{"compound": "NiAs-type MgTe", "space_group": "P6₃/mmc", "method": "MACE-MPA-0 (machine-learned potential)", "cell volume V (4 atoms) [Å³]": 106.4}